HSE gives C10H10FeN12O2 in P21/c, No. 14 a theoretical lowest direct bandgap of 2.63 eV and a theoretical Eg (with SOC) of 2.62 eV.
r²SCAN with HSE06 band edges gives a fluorine atom occupying an oxygen lattice site (FO) in Ca3SiO in Pnma, No. 62 (in the growth that favours it most) (remark: further charges may be stable) a formation energy for EF in the middle of the band gap of 0.54 eV.